r2SCAN with spin–orbit coupling gives Na₄Cd₂Si₃O₁₀ in C2/c, #15 a valence spin splitting of 0.00 meV, a valence spin splitting coefficient α of 0.00 eV Å, a conduction spin splitting of 0.00 meV and a conduction spin splitting coefficient α of 0.00 eV Å.

r2SCAN with spin–orbit coupling predicts that RbAgZnCl₄ in P2₁/m, #11 has a valence spin splitting of 0.00 meV, a valence spin splitting coefficient α of 0.00 eV Å, a conduction spin splitting of 0.00 meV and a conduction spin splitting coefficient α of 0.00 eV Å.

r2SCAN with spin–orbit coupling predicts that Ca₂LaPaO₆ in R3, #146 has a valence spin splitting of 130 meV and a conduction spin splitting of 44 meV.

r2SCAN with spin–orbit coupling gives ordered Cs₀.₅Rb₀.₅ClO₃ in C2/c, #15 a valence spin splitting of 0.00 meV, a valence spin splitting coefficient α of 0.00 eV Å, a conduction spin splitting of 0.00 meV and a conduction spin splitting coefficient α of 0.00 eV Å.

r2SCAN with spin–orbit coupling gives K₂S₂O₈ (KPS) in P1̄, #2 a valence spin splitting of 0.00 meV, a valence spin splitting coefficient α of 0.00 eV Å, a conduction spin splitting of 0.00 meV and a conduction spin splitting coefficient α of 0.00 eV Å.

r2SCAN with spin–orbit coupling gives FrICl₂ in R3̄m, #166 a valence spin splitting of 0.00 meV, a valence spin splitting coefficient α of 0.00 eV Å, a conduction spin splitting of 0.00 meV and a conduction spin splitting coefficient α of 0.00 eV Å.

r2SCAN with spin–orbit coupling gives RbLi2Br3 in Immm a valence spin splitting of 0.00 meV, a valence spin splitting coefficient α of 0.00 eV Å, a conduction spin splitting of 0.00 meV and a conduction spin splitting coefficient α of 0.00 eV Å.

r2SCAN with spin–orbit coupling gives RbSbS₂ in P1̄, #2 a valence spin splitting of 0.00 meV, a valence spin splitting coefficient α of 0.00 eV Å, a conduction spin splitting of 0.00 meV and a conduction spin splitting coefficient α of 0.00 eV Å.

r2SCAN with spin–orbit coupling gives Pd(O₂)F₂ in P1̄, #2 a valence spin splitting of 0.00 meV, a valence spin splitting coefficient α of 0.00 eV Å, a conduction spin splitting of 0.00 meV and a conduction spin splitting coefficient α of 0.00 eV Å.

r2SCAN with spin–orbit coupling gives C₃H₆N₂O₄ in P2₁/c, #14 a valence spin splitting of 0.00 meV, a valence spin splitting coefficient α of 0.00 eV Å, a conduction spin splitting of 0.00 meV and a conduction spin splitting coefficient α of 0.00 eV Å.

r2SCAN with spin–orbit coupling predicts that Sn₂O₃ (tin sesquioxide) in C2/m, #12 has a valence spin splitting of 0.00 meV, a valence spin splitting coefficient α of 0.00 eV Å, a conduction spin splitting of 0.00 meV and a conduction spin splitting coefficient α of 0.00 eV Å.

r2SCAN with spin–orbit coupling gives C₂₆H₁₈F₈N₄O₈ in P1̄, #2 a valence spin splitting of 0.00 meV, a valence spin splitting coefficient α of 0.00 eV Å, a conduction spin splitting of 0.00 meV and a conduction spin splitting coefficient α of 0.00 eV Å.